Calculated properties

Crystal; Symmetry; System; Functional; Remark; Result
KCu3Te2 (potassium copper telluride); C2/m; vacancy on the potassium sublattice; HSE; -; "E(-1/0) - E_VBM 0.03 eV; E_CBM - E(-1/0) 1.33 eV"
ZnAl2O4 spinel; Fd-3m; interstitial Al; DD-RSH-CAM; further charges may be stable; "E(+1/+3) - E_VBM 6.19 eV; E_CBM - E(+1/+3) 1.72 eV; E(0/+1) - E_VBM 7.84 eV; E_CBM - E(0/+1) 0.07 eV"
Ag2GeO3; P2_12_12_1; interstitial hydrogen atom; DD-RSH-CAM; -; "E(0/+1) - E_VBM 2.02 eV; E_CBM - E(0/+1) 0.09 eV"
C-type Sc2O3; -; pair made of scandium-site magnesium and oxygen-site nitrogen; HSE; -; "E(-1/0) - E_VBM 2.28 eV; E_CBM - E(-1/0) 3.42 eV; E(-2/-1) - E_VBM 2.84 eV; E_CBM - E(-2/-1) 2.86 eV"
ZrO2 (zirconium oxide); P4_2/nmc; zirconium-site germanium; HSE; further charges may be stable; "E(-2/0) - E_VBM 4.32 eV; E_CBM - E(-2/0) 1.40 eV"
HgCd3Te4 (mercury cadmium telluride); P-4m2; cadmium-site indium, 2f site at (0.5, 0.5, 0.25); DD-RSH-CAM; -; "E(0/+1) - E_VBM 1.44 eV; E_CBM - E(0/+1) 0.00 eV"
BiGaIr2S6 (bismuth gallium iridium sulfide); P2_1/m; interstitial sulfur; HSE; further charges may be stable; "E(-2/0) - E_VBM 1.45 eV; E_CBM - E(-2/0) 0.19 eV"
BaSi2O2N2; Pbcn; K on Ba's site; DD-RSH-CAM; further charges may be stable; "E(-1/0) - E_VBM 1.21 eV; E_CBM - E(-1/0) 4.58 eV"
Ag3AsS4; Pmn2_1; vacancy on the silver sublattice, on the 4b lattice site at 0.23, 0.31, 0.46; r²SCAN with HSE06 band edges; -; "E(-1/0) - E_VBM 0.12 eV; E_CBM - E(-1/0) 1.44 eV"
LaSi2P6; Cmc2_1; vacancy on the phosphorus sublattice, 4a (0, 0.08, 0.72); HSE; -; "E(-1/+1) - E_VBM 0.74 eV; E_CBM - E(-1/+1) 0.72 eV; E(-2/-1) - E_VBM 0.82 eV; E_CBM - E(-2/-1) 0.64 eV; E(-3/-2) - E_VBM 1.12 eV; E_CBM - E(-3/-2) 0.34 eV"
Nb2Ba4TeO12; R3m; interstitial tellurium; HSE; further charges may be stable; "E(+5/+6) - E_VBM 2.40 eV; E_CBM - E(+5/+6) 2.03 eV; E(+4/+5) - E_VBM 2.46 eV; E_CBM - E(+4/+5) 1.97 eV"
MgO (magnesium oxide); -; pair made of magnesium-site gallium and magnesium-site sodium; PBE0; -; E(-2/0) - E_VBM 6.44 eV
Sr2Sn; Pnma; interstitial Sn; DD-RSH-CAM; -; "E(-2/-1) - E_VBM 0.55 eV; E_CBM - E(-2/-1) 0.01 eV"
Rb2Bi2Se3O9F2; Cm; oxygen-on-fluorine antisite defect; r²SCAN with HSE06 band edges; further charges may be stable; "E(-1/0) - E_VBM 1.04 eV; E_CBM - E(-1/0) 3.49 eV"
double perovskite SmSr2SbO6; -; oxygen-site nitrogen, 4e Wyckoff site, (x, y, z) = (0.27, 0.69, 0.04); DD-RSH-CAM; "further charges may be stable; 4f levels left out"; "E(-1/0) - E_VBM 3.68 eV; E_CBM - E(-1/0) 3.48 eV"
Ca4NiO6 (calcium nickel oxide); R-3c; interstitial oxygen; r²SCAN with HSE06 band edges; further charges may be stable; "E(+1/+2) - E_VBM 0.01 eV; E_CBM - E(+1/+2) 3.03 eV; E(0/+1) - E_VBM 0.58 eV; E_CBM - E(0/+1) 2.46 eV"
YNiSb (yttrium nickel antimonide); F-43m; antimony-site selenium; r²SCAN with HSE06 band edges; -; "E(0/+1) - E_VBM 0.41 eV; E_CBM - E(0/+1) 0.03 eV"
smirnite (Bi2O5Te); -; oxygen-site fluorine, 4c site (0.21, 0.25, 0.35); HSE; -; "E(-1/+1) - E_VBM 2.88 eV; E_CBM - E(-1/+1) 0.26 eV"
Cu2CdSnTe4; I-42m; Ho on Cd's site; r²SCAN+rVV10 with HSE06 band edges; 4f levels left out; "E(0/+1) - E_VBM 0.69 eV; E_CBM - E(0/+1) 0.02 eV"
β-Si3N4; P6_3/m; pair made of silicon-site boron and a vacancy on the nitrogen sublattice; HSE; "B_Si–v_N(-2) has rearranged away from the named sites; B_Si–v_N(-4) can rearrange into a lower defect; the host may rearrange around B_Si–v_N(-4); B_Si–v_N(-4) may not be converged"; "E(-4/-2) - E_VBM 5.75 eV; E_CBM - E(-4/-2) 0.02 eV"
BaZnSnS4 (barium zinc tin sulfide); Fdd2; sulfur-site fluorine, on the 16b lattice site at 0.13, 0.46, 0.88; r²SCAN+rVV10 with HSE06 band edges; -; "E(-1/+1) - E_VBM 2.00 eV; E_CBM - E(-1/+1) 1.41 eV"
Rb2TbScTe4 (rubidium terbium scandium telluride); P2/m; vacancy on the rubidium sublattice, 1a (0, 0, 0); r²SCAN+rVV10 with HSE06 band edges; "further charges may be stable; 4f levels left out"; "E(-1/0) - E_VBM 0.08 eV; E_CBM - E(-1/0) 1.64 eV"
Au2Se4O11; C2/c; interstitial copper atom; r²SCAN with HSE06 band edges; further charges may be stable; "E(+1/+2) - E_VBM 0.98 eV; E_CBM - E(+1/+2) 2.00 eV; E(0/+1) - E_VBM 2.16 eV; E_CBM - E(0/+1) 0.82 eV"
CaP2O6; Cc; oxygen-site nitrogen, 4a (0.11, 0.1, 0.54); HSE; -; "E(-1/0) - E_VBM 2.52 eV; E_CBM - E(-1/0) 5.17 eV"